Simulation summary

crystal; symmetry; system; functional; result
LiBaBr3; Cmcm; species: Br; DFT (r2SCAN); "reaction energy for loss of bromine as a solid 3.49 eV per Br atom; mass fraction released as Br in the first step 20.8 %"
Cs2TiBr6; Fm-3m; -; rev-vdW-DF2; reaction energy for loss of bromine as a solid 1.37 eV per Br atom